Hf1 Ir2 La1 Zr1 (I-4m2, tetragonal)
functional: r²SCAN
⟨V_Bader⟩(La): 23.2 Å^3
⟨V_Bader⟩(Hf): 15.5 Å^3
⟨V_Bader⟩(Zr): 15.0 Å^3
⟨V_Bader⟩(Ir): 29.8 Å^3

Sc2HfS4 (C2/m)
functional: r2SCAN+rVV10
ΔHf: -2.06 eV atom⁻¹